Task: estimate the a dielectric-dependent hybrid with spin–orbit coupling result for the β-Al0.25In0.25Ga1.5O3/β-(AlxGa1−x)2O3 (x = 0.375) interface grown on β-Ga2O3(001) (remark: this method failed a lab check: barrier for holes).
Answer: hole barrier from the first layer into the second 0.036 eV

Q: What does DFT (r2SCAN) give for ThRu3Si2 (space group P6/mmm)?
A: The colour CIELAB (L*) is 77, the colour CIELAB (a*) is 3, the colour CIELAB (b*) is 6 and the colour CIELAB (C*) is 7.

Q: What does r2SCAN+rVV10 give for lead(IV) sulfide (space group Pa-3)?
A: The bulk over shear modulus is 5.73, the longitudinal sound speed is 3.30 km/s, the transverse sound speed is 1.24 km/s, the mean sound speed is 1.41 km/s, the Debye temperature is 139 K and the minimum lattice thermal conductivity is 0.36 W/(m K).

Task: estimate the PET-MAD-S 1.6 (machine-learned potential) result for brownmillerite Sr2In2O5 (space group Ima2) (+1.6% uniaxial strain along [100]).
Answer: energy relative to the unstrained cell 1.262 meV/atom and uniaxial stress, positive in tension 1.628 GPa

Task: estimate the DFT (r2SCAN) result for Rb3Pr2SmO6 (space group C2/m) (remark: 4f levels left out).
Answer: energy above hull 2 meV/atom and density 5.73 g/cm³

Q: What does DFT (r2SCAN) give for LaRh2Cu3 (space group P6/mmm)?
A: The colour CIELAB (L*) is 82, the colour CIELAB (a*) is 5, the colour CIELAB (b*) is 2 and the colour CIELAB (C*) is 5.

Task: estimate the r2SCAN shifted to the HSE06 gap result for NbRhGe (space group F-43m).
Answer: direct absorption at 589 nm 10 per μm and efficiency of an ideal solar cell 0.5 μm thick by direct absorption 20.9 %

Task: estimate the DFT (r2SCAN) result for Y2CoAgC (space group P4/mmm) (remark: The state that began with all its spins parallel has lost its moments, and lies 36 meV per spin above this order in r2SCAN, which is far less than parallel spins do in the model. So its spins don't follow the model, and none of these values can be relied on).
Answer: mean field temperature 477 K, magnon bandwidth 648 meV and fastest magnon speed 220 km/s

Q: What does DFT (r2SCAN) give for Ba2AgCuTe2F2 (space group P-4m2)?
A: The electronic permittivity is 5.88, the ionic permittivity is 9.28, the refractive index is 2.42, the birefringence is 0.384, the reflectance below the gap is 0.173 and the electronic polarisability is 28.5 Å³ per formula unit.

Q: What does DFT (r2SCAN) give for SbB2O4F (space group P32)?
A: The volume is 11 Å³/atom.

Task: estimate the hybrid DFT (HSE06) result for the hydrogen-aluminum pair (H(i)–Al(Zn)) in zinc telluride (space group F-43m) (remark: shallow levels aren't counted).
Answer: highest stable charge 2 e and lowest stable charge 0 e

Task: estimate the DFT (r2SCAN) result for HfTi2Ni4Sb4 (space group I-42m) (at 300 K).
Answer: frequency below which heat is carried in 100 nm grains (50%) 68 cm-1 and frequency below which heat is carried in 100 nm grains (90%) 146 cm-1

Task: estimate the r2SCAN with spin–orbit coupling result for SrBiO3 (space group C2/m) (remark: The undoped crystal's own electrons and holes change the coefficient by 10 μV/K or more up to 10¹⁸ per cm³ at 600 K and up to 10¹⁹ at 900 K, and the second set's often at heavier doping and lower temperature too. Those values, of which some even have their sign reversed, hang on the gap, and on giving electrons and holes the same relaxation time. r2SCAN usually makes a gap too narrow. HSE06 gives these bands a gap of 0.97 eV).
Answer: undoped conductivity over relaxation time (best conducting, 300 K) 0.00011 ×10¹⁸ per Ω m s, undoped conductivity over relaxation time (best conducting, 600 K) 0.063 ×10¹⁸ per Ω m s, undoped conductivity over relaxation time (best conducting, 900 K) 0.63 ×10¹⁸ per Ω m s, undoped conductivity over relaxation time (second, 300 K) 7.4e-05 ×10¹⁸ per Ω m s, undoped conductivity over relaxation time (second, 600 K) 0.042 ×10¹⁸ per Ω m s and undoped conductivity over relaxation time (second, 900 K) 0.45 ×10¹⁸ per Ω m s

Q: What does DFT (r2SCAN) give for B6O (space group R-3m)?
A: The lowest optical phonon at the zone centre (negative if imaginary) is 383.2 cm⁻¹, the mean lattice thermal conductivity at 300 K is 247.3 W/(m K), the lattice thermal conductivity across the c axis at 300 K is 271.6 W/(m K), the lattice thermal conductivity along the c axis at 300 K is 198.8 W/(m K) and the mean lattice thermal conductivity at 300 K with a single isotope of each element is 285.1 W/(m K).

Task: estimate the r2SCAN+rVV10 result for CoIn2Te4 (space group P-3m1).
Answer: volume 31 Å³/atom

Task: estimate the DD-RSH-CAM result for Cs3PS3 (space group R3m) (+1.5% uniaxial strain along [1-100]).
Answer: computed band gap 4.3 eV